{"compound": "monoclinic CoPtSi2", "space_group": "P21", "method": "GGA-PBEsol", "unit cell volume (Z = 2) [Å³]": 100.1}
{"compound": "SnSi9", "space_group": "Imm2", "method": "GGA-PBEsol", "unit cell volume [Å³]": 424.5, "number of formula units Z": 2, "volume per atom [Å³]": 21.23}